First-principles data

When PdNbTa (P4/mbm, #127) (superlattice, 1/1 stacking) is calculated with r²SCAN (remark: doubtful), the k at 589 nm is 3.973.
When Mo₂WSi₂C₅ (P3m1, #156) is calculated with GGA-PBEsol (remark: doubtful: two programs disagree under PBEsol), the k at 589 nm is 1.876.
When Li2RhAl (F-43m) is calculated with r²SCAN (remark: doubtful), the k at 589 nm is 3.832.